Compound & Space group & Case & Theory & Remark & Magnetic moment per atom [μB per atom] \\
\hline
Ti-Nb-Co compound Ti$_{4}$NbCo$_{5}$ & P4/mmm, No. 123 & pressurized to 16 GPa & PBEsol & doubtful & 0.15 \\
Na$_{2}$NpO$_{2}$Br$_{4}$ & C2/m, No. 12 & - & r²SCAN+rVV10 & - & 0.00 \\
potassium plutonium vanadium oxide KPuVO$_{5}$ & C2/c, No. 15 & - & r²SCAN+U & - & 0.50 \\
CeRb2CsCl6 & R3 & - & MGGAC & - & 0.10 \\
Ca2Mn2O5 & Pbam & - & r²SCAN+U & - & 0.00 \\
magnesium vanadium bromide MgVBr$_{4}$ & P2/m, No. 10 & - & SCAN0 & - & 0.50 \\
lanthanum rhenium silicide LaRe$_{2}$Si$_{2}$ & Imma, No. 74 & - & r2SCAN & - & 0.00 \\
Co-Cu-Al compound Co$_{3}$CuAl$_{3}$ & R3m, No. 160 & +1.5% strain applied along the [0001] axis & GAM & - & 0.59 \\
VCuZn2 & P4/mmm & - & PBEsol+SOC & not the ground state & 0.26 \\
Sc4SiS2 & Cmc21 & - & r2SCAN & - & 0.00 \\
Ni-Cu compound Ni$_{5}$Cu$_{3}$ & Cmmm, No. 65 & - & PBEsol & - & 0.24 \\
YCoPO & P4/nmm & - & r2SCAN & the magnetic order is undecided & 0.14 \\
B$_{46}$C$_{13}$ & P1, No. 1 & - & r2SCAN & - & 0.00 \\
Ba3Ti4O9 & C2 & - & r²SCAN+U & - & 0.00 \\
manganese(III) fluoride & Pm$\bar{3}$m, No. 221 & - & MS1 & - & 1.00 \\
barium rhodium plutonium oxide BaRhPuO$_{6}$ & P$\bar{3}$1c, No. 163 & - & r²SCAN+U & - & 0.00 \\
manganese scandium vanadium oxide MnScVO$_{4}$ & P4$_{1}$22, No. 91 & - & r2SCAN & the magnetic order is undecided & 0.43 \\
Na2Pb2OsO6 & C2/m & - & r2SCAN & - & 0.18 \\
lanthanum osmium carbide La$_{7}$Os$_{4}$C$_{9}$ & C2/m, No. 12 & - & r2SCAN & - & 0.00 \\
Y-Mg-Co compound Y$_{3}$Mg$_{3}$Co & Fd$\bar{3}$m, No. 227 & - & r2SCAN & - & 0.00 \\
K2Zn3Se4 & Ibam & - & r2SCAN & - & 0.00 \\
GaVO4 & P3121 & - & r2SCAN & - & 0.00 \\
LaNiO$_{6}$Br & P312, No. 149 & FM configuration & AM05 & - & 0.22 \\
silver cadmium fluoride Ag$_{6}$CdF$_{12}$ & R$\bar{3}$, No. 148 & - & r2SCAN & - & 0.21 \\